Simulation summary

We ran r2SCAN on a (1 0 0)-oriented surface of Ru$_2$O$_5$ (C2/c, monoclinic) (top layer a half layer of O, then O and Ru) and found that its outer atoms move out from slab middle (O) is -0.06 Å.
When a (1 0 0)-oriented surface of Ba$_5$P$_4$ (Pnma, orthorhombic) (top layer 2 Ba, then 2 Ba and P) is calculated with r2SCAN+rVV10, the outer atoms move out from slab middle (Ba) is -0.31 Å.
We ran r2SCAN+rVV10 on a (0 0 1)-oriented surface of Y$_5$Sb$_4$S (I4/m, tetragonal) (top layer Y$_5$Sb$_4$S, then Y$_5$Sb$_4$S) and found that its outer atoms move out from slab middle (Y) is -0.18 Å, its outer atoms move out from slab middle (Sb) is 0.20 Å and its outer atoms move out from slab middle (S) is -0.22 Å.
We ran r2SCAN on a (1 0 0)-oriented surface of Rh$_2$CuGe (Fm$\bar{3}$m, cubic) (top layer a half layer of CuGe, then 2 Rh) and found that its outer atoms move out from slab middle (Cu) is 0.00 Å and its outer atoms move out from slab middle (Ge) is -0.31 Å.
When the (110) surface of antifluorite K2PtCl6 (Fm-3m) (ending in 2 Cl over K2PtCl2) is calculated with r2SCAN+rVV10, the outer atoms move out from slab middle (Cl) is -0.07 Å.
When a (1 0 0)-oriented surface of rhodium triarsenide (Im$\bar{3}$, cubic) (top layer a half layer of As, then As and Rh) is calculated with r2SCAN, the outer atoms move out from slab middle (As) is -0.62 Å.
We ran r2SCAN+U on the (010) surface of CaVO3 (P-1) (ending in O over VO) and found that its outer atoms move out from slab middle (O) is 0.30 Å.
We ran r2SCAN+rVV10 on a (0 1 0)-oriented surface of HgCdTe$_2$ (Cm, monoclinic) (top layer HgCdTe$_2$, then HgCdTe$_2$) and found that its outer atoms move out from slab middle (Hg) is -0.62 Å, its outer atoms move out from slab middle (Cd) is -0.61 Å and its outer atoms move out from slab middle (Te) is 0.24 Å.